First-principles data

We ran HSE06 on Zr5Se8 [Cm, #8] and found that its calculated band gap Eg is 0.00 eV.
We ran mTASK on AsFBr2 [Cm] and found that its calculated band gap Eg is 4.16 eV.
We ran HSE06 on Gd4Zr3O12 [P1, #1] and found that its calculated band gap Eg is 5.73 eV.
We ran HSEsol+SOC on MgCdPb2Sb4 [I-4] and found that its calculated band gap Eg is 0.00 eV.